When Nb2W2C3 (space group I4/mmm) is calculated with DFT (r2SCAN), the minimum optical phonon frequency ω_min at the Γ point (imaginary modes negative) is 93.49 cm^-1. We ran DFT-PBE on cubic cadmium telluride (space group F-43m) (+2% equibiaxial strain in (111)) and found that its minimum optical phonon frequency ω_min at the Γ point (imaginary modes negative) is 123.3 cm^-1. When Hf2Pd (space group I4/mmm) (+1% equibiaxial strain in (001)) is calculated with revPBE, the minimum optical phonon frequency ω_min at the Γ point (imaginary modes negative) is 106.8 cm^-1. When Al3RhN (space group Pm-3m) is calculated with PET-OMat-S (machine-learned potential), the minimum optical phonon frequency ω_min at the Γ point (imaginary modes negative) is 78.63 cm^-1.